DFT results

With DFT (PBEsol), we obtain for the Rh-Al compound RhAl₈ (No. 139) an E_form of -0.22 eV per atom.
Calculations on LaScO₃ (lanthanum scandium oxide) (No. 148) with WC yield an E_form of -3.58 eV per atom.
Calculations on NiAl₃Ge₃ (nickel aluminum germanide) (No. 160) with DFT (r2SCAN) yield an E_form of -0.15 eV per atom.
Calculations on Sc₃ZrIn₂C₂ (scandium zirconium indium carbide) (No. 164) with DFT (r2SCAN) yield an E_form of -0.75 eV per atom.
With DFT (r2SCAN), we obtain for the Pd-Au-Sn compound Pd₂Au₆Sn (No. 136) an E_form of -0.14 eV per atom.
With r2SCAN+rVV10, we obtain for CsHgPuTe3 (P21/m) an E_form of -1.03 eV per atom.
Calculations on Fe3Zn4 (P63/m) with DFT (r2SCAN) yield an E_form of 0.01 eV per atom.
With DFT (r2SCAN), we obtain for La₂Cu₄Sn₃Ge (lanthanum copper tin germanide) (No. 115) an E_form of -0.49 eV per atom.
Calculations on BaMg2Ag2 (I4/mmm) with DFT (r2SCAN) yield an E_form of -0.14 eV per atom.
Calculations on the Ba-Pt-Hg-Ga compound BaPtHgGa₂ (No. 119) with hybrid DFT (HSE06) (remark: doubtful: it includes the strain energy of another functional's geometry) yield an E_form of -0.56 eV per atom.
With r2SCAN+rVV10, we obtain for Te2Se (P63/mmc) an E_form of 0.10 eV per atom.
Calculations on Nb2Mo2AlC3 (P63/mmc) with DFT (r2SCAN) yield an E_form of -0.42 eV per atom.
With rev-vdW-DF2, we obtain for Ge₃Bi₂Se₆ (No. 160) an E_form of -0.27 eV per atom.
Calculations on TlCrO₃ (thallium chromium oxide) (No. 62) with DFT (r2SCAN) yield an E_form of -1.59 eV per atom.
With r2SCAN+rVV10, we obtain for CsRb2Te2 (Cmcm) an E_form of -1.10 eV per atom.
With DFT (r2SCAN), we obtain for the Li-Pd compound Li₃Pd (No. 225) an E_form of -0.26 eV per atom.